## Bi1 K3 Te6 Tm2 (C2/m)
r2SCAN+rVV10 results
unit cell volume (24 atoms): 836.4 Å³

## K2CuIn3Se6 (C2/c)
vdW-DF3-opt2 results
unit cell volume: 2802 Å³
number of formula units Z: 8
volume per atom: 29.19 Å³

## SnGe3Se4 (Cm)
PET-OMat-S (machine-learned potential) results
unit cell volume: 401.8 Å³
number of formula units Z: 2
volume per atom: 25.11 Å³

## CrW2O6 (P42/mnm)
r2SCAN+U results
unit cell volume: 198.5 Å³
number of formula units Z: 2

## Ag1 Na1 Rb2 Se4 Ti1 (C222)
r²SCAN results
unit cell volume: 569.6 Å³
number of atoms in the cell: 18

## Br4 Ge1 (C2/c)
HSE06+D3 results
unit cell volume (20 atoms): 775.6 Å³
volume per atom: 38.78 Å³

## As2 Cu1 Li2 Sm1 (P6₃mc)
r²SCAN results
unit cell volume: 227.3 Å³
number of atoms in the cell: 12

## Be1 F7 N1 (R3m)
optB86b-vdW results
unit cell volume (hexagonal axes): 366.9 Å³
number of atoms in the cell: 27

## Si1 Ti1 Y1 (P4/nmm)
r²SCAN results
unit cell volume: 124.1 Å³
number of atoms in the cell: 6

## L10 MgIn
GGA-PBE results
unit cell volume (Z = 1): 47.06 Å³
volume per atom: 23.53 Å³

## Ge1 S1 (F4̄3m)
rev-vdW-DF2 results
unit cell volume (8 atoms): 222.8 Å³

## Ca2ZnCdP2 (P2/m)
GGA-PBEsol results
unit cell volume (12 atoms): 264.6 Å³

## Li2 N2 Sn1 (P3̄m1)
PBE+D3 results
unit cell volume (Z = 1): 51.85 Å³

## C1 Ge3 Pb1 Si3 (Pmm2)
LAK results
unit cell volume: 165.5 Å³
number of atoms in the cell: 8

## Al2 C4 Ta3 Ti3 (P3̄m1)
MACE-MPA-0 (machine-learned potential) results
unit cell volume: 155.0 Å³
number of atoms in the cell: 12

## Al1 Hg1 Y2 (P4/mmm)
r²SCAN results
unit cell volume: 98.05 Å³
number of atoms in the cell: 4

## As2 Nb6 Ni1 (P6̄2m)
r²SCAN results
unit cell volume: 149.4 Å³
number of atoms in the cell: 9
volume per atom: 16.60 Å³

## Ge1 Si3 W2 (Cmmm)
SevenNet-0 (machine-learned potential) results
unit cell volume: 340.0 Å³
number of formula units Z: 4

## HfMoN2 (P-6)
SevenNet-l3i5 (machine-learned potential) results
unit cell volume: 139.5 Å³
number of formula units Z: 3

## ordered Cd₀.₅Mg₀.₅S₀.₅Se₀.₅ (P3m1)
MACE-MPA-0 (machine-learned potential) results
unit cell volume: 106.8 Å³
number of atoms in the cell: 4
volume per atom: 26.70 Å³

## Al1 Nb1 O4 (P1̄)
r²SCAN results
unit cell volume: 290.0 Å³
number of atoms in the cell: 24

## Ca2SnSe4 (Pbam)
GGA-PBEsol results
unit cell volume (Z = 2): 356.5 Å³
volume per atom: 25.46 Å³

## MgCo6Si4Ge2 (P3m1)
r²SCAN results
unit cell volume: 155.8 Å³
number of formula units Z: 1

## Cu1 Pd1 S2 (Pmna)
r²SCAN results
unit cell volume (8 atoms): 146.7 Å³

## Cd1 Ge1 O3 (C2/c)
r²SCAN results
unit cell volume: 520.8 Å³
number of formula units Z: 8

## LaTiOsO6 (P42/m)
r²SCAN results
unit cell volume: 232.2 Å³
number of formula units Z: 2

## Bi1 Ca2 Lu1 O6 (P2₁/c)
r²SCAN results
unit cell volume: 269.6 Å³
number of atoms in the cell: 20

## Pu1 Se2 (P4/nmm)
r²SCAN results
unit cell volume: 143.6 Å³
number of formula units Z: 2

## In1 Nb1 O4 (Cmmm)
GGA-PBEsol results
unit cell volume (Z = 2): 148.0 Å³

## Cu
r²SCAN results
unit cell volume: 45.76 Å³
number of atoms in the cell: 4
volume per atom: 11.44 Å³

## Ca1 O6 Sr1 Zr2 (P4/mmm)
LAK results
unit cell volume: 143.8 Å³
number of formula units Z: 1

## D022 TiAl₃ (I4/mmm)
MACE-MPA-0 (machine-learned potential) results
unit cell volume: 124.6 Å³
number of formula units Z: 2